{"formula": "Ni₄MnLaH₇", "sg": "F4̄3m, no. 216", "xc": "r2SCAN", "site-projected magnetic moment of Mn [μ_B]": 3.40, "site-projected magnetic moment of Ni [μ_B]": -0.25}
{"formula": "cubic Laves phase LuCo2", "sg": "Fd-3m", "xc": "r2SCAN", "site-projected magnetic moment of Lu [μ_B]": -0.27, "site-projected magnetic moment of Co [μ_B]": 1.50}
{"formula": "Ni₃CoFe₂", "sg": "Cmmm, no. 65", "xc": "r2SCAN", "site-projected magnetic moment of Fe [μ_B]": 3.05, "site-projected magnetic moment of Co [μ_B]": 1.92}
{"formula": "Ni₁₀MgSc", "sg": "Pmmm, no. 47", "xc": "r2SCAN", "site-projected magnetic moment of Sc [μ_B]": -0.12}
{"formula": "CoIrO4", "sg": "Cmmm", "xc": "r2SCAN+U", "site-projected magnetic moment of Co [μ_B]": 2.47, "site-projected magnetic moment of Ir [μ_B]": -0.35}
{"formula": "PuMnSrO₆", "sg": "P3̄1c, no. 163", "xc": "r2SCAN", "site-projected magnetic moment of Mn [μ_B]": 2.44, "site-projected magnetic moment of Pu [μ_B]": 2.09}
{"formula": "SnMgY", "sg": "P6̄2m, no. 189", "xc": "r2SCAN", "site-projected magnetic moment of Y [μ_B]": 0.28, "site-projected magnetic moment of Mg [μ_B]": 0.07}
{"formula": "Ni₇Co₄Fe", "sg": "P1̄, no. 2", "xc": "r2SCAN", "site-projected magnetic moment of Fe [μ_B]": 3.06}
{"formula": "Sn₂Sc₆Sb", "sg": "P6̄2m, no. 189", "xc": "r2SCAN", "site-projected magnetic moment of Sn [μ_B]": -0.05, "site-projected magnetic moment of Sb [μ_B]": -0.04}
{"formula": "PbFeTe₂O₆", "sg": "C2/c, no. 15", "xc": "r2SCAN+U+rVV10", "site-projected magnetic moment of Fe [μ_B]": 3.32}
{"formula": "Ru₄CuBa₁₀O₂₀", "sg": "I4/m, no. 87", "xc": "r2SCAN", "site-projected magnetic moment of Cu [μ_B]": 0.61}
{"formula": "CuIr₂Ni", "sg": "C2/m, no. 12", "xc": "r2SCAN", "site-projected magnetic moment of Ni [μ_B]": 0.83, "site-projected magnetic moment of Ir [μ_B]": 0.33, "site-projected magnetic moment of Cu [μ_B]": 0.06}
{"formula": "CuPd₆Fe₂", "sg": "Fmmm, no. 69", "xc": "r2SCAN", "site-projected magnetic moment of Fe [μ_B]": 3.50, "site-projected magnetic moment of Cu [μ_B]": 0.09}
{"formula": "PdIrCo₂", "sg": "P4/mmm, no. 123", "xc": "r2SCAN", "site-projected magnetic moment of Co [μ_B]": 2.22, "site-projected magnetic moment of Ir [μ_B]": 0.83, "site-projected magnetic moment of Pd [μ_B]": 0.37}
{"formula": "Fe₂CuBa₂F₁₄", "sg": "C2/c, no. 15", "xc": "r2SCAN+U", "site-projected magnetic moment of Cu [μ_B]": -1.17, "site-projected magnetic moment of Fe [μ_B]": 3.64}
{"formula": "AlGa₃Ni₉Mn₃", "sg": "Pm3̄m, no. 221", "xc": "r2SCAN", "site-projected magnetic moment of Mn [μ_B]": 3.66, "site-projected magnetic moment of Al [μ_B]": -0.06}
{"formula": "PaBaLiSe₃", "sg": "P2₁/m, no. 11", "xc": "r2SCAN+rVV10", "site-projected magnetic moment of Pa [μ_B]": 1.28}
{"formula": "Ba4Ir", "sg": "Fdd2", "xc": "r2SCAN", "site-projected magnetic moment of Ir [μ_B]": 0.03}
{"formula": "SnNbF6", "sg": "C2/m", "xc": "r2SCAN", "site-projected magnetic moment of Nb [μ_B]": 0.49}
{"formula": "NpNa₂Cl₆", "sg": "P4₂/mnm, no. 136", "xc": "r2SCAN+rVV10", "site-projected magnetic moment of Np [μ_B]": 2.86}
{"formula": "ZnSc₈C₄", "sg": "C2/m, no. 12", "xc": "r2SCAN", "site-projected magnetic moment of Zn [μ_B]": -0.07}
{"formula": "SrMnS₂O₈", "sg": "R3̄, no. 148", "xc": "r2SCAN+U", "site-projected magnetic moment of Mn [μ_B]": 4.33}
{"formula": "Fe6Zn2Ga", "sg": "C2/m", "xc": "r2SCAN", "site-projected magnetic moment of Zn [μ_B]": -0.09, "site-projected magnetic moment of Ga [μ_B]": -0.11}
{"formula": "Sr₃CeC₃O₁₃P", "sg": "R3m, no. 160", "xc": "r2SCAN+U", "site-projected magnetic moment of Ce [μ_B]": 0.95}
{"formula": "La₄CaN₄", "sg": "I4/m, no. 87", "xc": "r2SCAN", "site-projected magnetic moment of Ca [μ_B]": 0.05}
{"formula": "A-site-ordered perovskite YCu3Mn4O12", "sg": "Im-3", "xc": "r2SCAN+U", "site-projected magnetic moment of Cu [μ_B]": -0.67, "site-projected magnetic moment of Mn [μ_B]": 2.87, "site-projected magnetic moment of O [μ_B]": -0.09}
{"formula": "KBaZnF6", "sg": "P312", "xc": "r2SCAN", "site-projected magnetic moment of Zn [μ_B]": 0.27, "site-projected magnetic moment of F [μ_B]": 0.12}
{"formula": "AlTi₃O", "sg": "Pm3̄m, no. 221", "xc": "r2SCAN", "site-projected magnetic moment of Ti [μ_B]": 0.28}
{"formula": "C₁₂H₈CuN₄O₂", "sg": "P1̄, no. 2", "xc": "r2SCAN+rVV10", "site-projected magnetic moment of Cu [μ_B]": 0.65}
{"formula": "Al₅Rh₄Co", "sg": "P4/mmm, no. 123", "xc": "r2SCAN", "site-projected magnetic moment of Co [μ_B]": 0.73}
{"formula": "Ni₁₄WMg", "sg": "P4/mmm, no. 123", "xc": "r2SCAN", "site-projected magnetic moment of W [μ_B]": -0.08}
{"formula": "CrNi₃Se₂S₂", "sg": "Cmm2, no. 35", "xc": "r2SCAN", "site-projected magnetic moment of Cr [μ_B]": -0.49, "site-projected magnetic moment of Se [μ_B]": 0.09, "site-projected magnetic moment of S [μ_B]": 0.08}